Compound, Symmetry, Functional, Remark, Result
trigonal Sc2SbTe3, P3m1, r2SCAN+rVV10, -, unit cell volume (12 atoms) 355.3 Å³; volume per atom 29.61 Å³
triclinic SrPS4, P-1, PET-MAD-S 1.6 (machine-learned potential), -, unit cell volume 304.6 Å³; number of atoms in the cell 12
tetragonal Sn4Co3FeLa4N4, I-42m, DFT (PBEsol), -, unit cell volume (Z = 2) 566.1 Å³
orthorhombic MgB2C2, Pnnm, DFT (r2SCAN), -, unit cell volume (10 atoms) 92.00 Å³
tetragonal Al6GaP7, I-4m2, r2SCAN+rVV10, -, unit cell volume 571.3 Å³; number of formula units Z 2; volume per atom 20.41 Å³
tetragonal WHf2Zr, P4/mmm, DFT (PBEsol), -, unit cell volume 79.67 Å³; number of atoms in the cell 4; volume per atom 19.92 Å³
orthorhombic InSc3Se4, Cmmm, r2SCAN+rVV10, -, unit cell volume 357.1 Å³; number of formula units Z 2
orthorhombic AlPd3La3, Cmcm, DFT (r2SCAN), -, unit cell volume 675.1 Å³; number of atoms in the cell 28; volume per atom 24.11 Å³
triclinic Sb4Se3Te3, P1, PBE+D3(BJ), -, unit cell volume 290.8 Å³; number of atoms in the cell 10; volume per atom 29.08 Å³
tetragonal Ta3Si, P4_2/n, DFT (r2SCAN), -, unit cell volume 537.0 Å³; number of atoms in the cell 32
BeZn3S4, P3m1, PBEsol+D3(BJ), -, unit cell volume (8 atoms) 140.1 Å³
tetragonal Ga2CuAsSe2, I-4m2, DFT (r2SCAN), -, unit cell volume 265.8 Å³; number of atoms in the cell 12
tetragonal PtRu2Nb, P4/mmm, DFT (r2SCAN), -, unit cell volume 59.20 Å³; number of formula units Z 1
tetragonal PbAgSeF, P4/nmm, DFT (PBEsol), -, unit cell volume 156.4 Å³; number of formula units Z 2; volume per atom 19.55 Å³
monoclinic BaBO2Cl, P2_1, DFT (r2SCAN), -, unit cell volume (10 atoms) 190.9 Å³; volume per atom 19.09 Å³
orthorhombic LiSnO2H, Pmn2_1, optB86b-vdW, -, unit cell volume (Z = 2) 124.2 Å³
tetragonal ZnLiCsS2, I-4m2, PBE0, -, unit cell volume 233.2 Å³; number of atoms in the cell 10; volume per atom 23.32 Å³
monoclinic Ca3CSe, Cm, DFT (r2SCAN), -, unit cell volume (20 atoms) 574.0 Å³; volume per atom 28.70 Å³
YFeSi3, Cmmm, DFT (r2SCAN), -, unit cell volume (20 atoms) 335.4 Å³
YScN2, C2, DFT (r2SCAN), -, unit cell volume 314.3 Å³; number of atoms in the cell 24; volume per atom 13.10 Å³
CsClO4, P4/nmm, DFT (r2SCAN), -, unit cell volume 221.8 Å³; number of atoms in the cell 12
cubic Ag6MgCl8, Fm-3m, PET-OMat-S (machine-learned potential), -, unit cell volume 1389 Å³; number of formula units Z 4
MoAl, Cmmm, DFT (r2SCAN), -, unit cell volume (Z = 2) 60.45 Å³
orthorhombic Zn2Mg, Cmcm, PET-OMat-S (machine-learned potential), -, unit cell volume (Z = 4) 203.5 Å³
tetragonal AlGa2InSb4, I-4, DFT (PBEsol), -, unit cell volume 481.5 Å³; number of atoms in the cell 16
tetragonal Ti2PbCaO6, I4mm, DFT (r2SCAN), -, unit cell volume (Z = 2) 249.4 Å³
rhombohedral SnTlBr3, R3c, DFT (PBEsol), -, unit cell volume (hexagonal axes) 1086 Å³; number of atoms in the cell 30; volume per atom 36.19 Å³
hexagonal Ga2Sr, P6/mmm, OFR2, -, unit cell volume 75.01 Å³; number of formula units Z 1
tetragonal TaSe4, P4/mcc, DFT (PBEsol), -, unit cell volume 220.4 Å³; number of formula units Z 2
cubic FeTa4Te4Se4, F-43m, DFT (PBEsol), not the ground state, unit cell volume 1250 Å³; number of formula units Z 4
CsRb2Na3As2, R-3m, SevenNet-l3i5 (machine-learned potential), -, "unit cell volume (hexagonal axes, 24 atoms) 950.3 Å³; volume per atom 39.60 Å³"
triclinic SnAgCuBaS3Se, P1, SOGGA, -, unit cell volume (Z = 1) 190.9 Å³